DFT (r2SCAN) run on Ti-Nb-Zn compound Ti5NbZn6 [Immm] finished: electrons per atom (filled shells, Ti 3d) = 3.2, band centre from the Fermi level (filled shells, Ti 3d) = -1.45 eV, electrons per atom (filled shells, Nb 4d) = 5.0, band centre from the Fermi level (filled shells, Nb 4d) = -1.73 eV, electrons per atom (filled shells, Zn 3d) = 9.9, band centre from the Fermi level (filled shells, Zn 3d) = -7.22 eV
the learned potential PET-MAD, at its own relaxed structure and not DFT's run on Sr2Ga2Te5 (strontium gallium telluride) [Pca21] finished: volume in a learned potential, at its own relaxed structure = 34.69 Å³ per atom, formation energy in a learned potential, at its own relaxed structures = -1.115 eV per atom, energy above rivals in a learned potential, at its own relaxed structures = 53 meV per atom
r2SCAN with HSE06 band edges run on LuY3O6 (lutetium yttrium oxide) [C2], interstitial O, in the growth that favours it most finished: formation energy with Fermi level at valence band top (charge 0) = 2.04 eV, formation energy with Fermi level at valence band top (charge -1) = 4.16 eV, formation energy with Fermi level at valence band top (charge -2) = 5.92 eV
DFT (r2SCAN) run on Cu2 Mg1 Se3 Si1 Te1 [Cm] finished: lowest optical phonon at the zone centre (negative if imaginary) = 56.90 cm⁻¹
r2SCAN with HSE06 band edges run on La4Al2O9 (lanthanum aluminum oxide) [P21/c], Co on the Al site, site 4e at 0.15 0.19 0.62 finished: zero phonon line (hole capture at charge -1) = 3.15 eV, relaxation energy (hole capture at charge -1) = 1.12 eV, mean phonon energy (hole capture at charge -1) = 68 meV, lower bound on the Huang Rhys factor (hole capture at charge -1) = 16.6, emission peak if radiative (hole capture at charge -1) = 2.03 eV
r2SCAN+U run on Na2TlUCl6 (sodium thallium uranium chloride) [R3] finished: sizes of spin moments (with spin-orbit coupling, U) = 2.61 μB, net spin moment (with spin-orbit coupling) = 2.90 μB per formula unit
DFT (r2SCAN) run on LiLaCe2N4 (lithium lanthanum cerium nitride) [Cmcm] finished: field gradient Vzz (Li) = 0.104 ×10²¹ V/m², field gradient's asymmetry (Li) = 0.04, quadrupole coupling size (Li) = 0.101 MHz, highest NQR line (Li) = 0.050 MHz, field gradient Vzz (La) = 8.98 ×10²¹ V/m², field gradient's asymmetry (La) = 0.29
BEEF-vdW run on Rh-Zn-In compound Rh2ZnIn5 [P42/m] finished: density of states within about 0.4 eV of the Fermi level = 0.336 states/eV per atom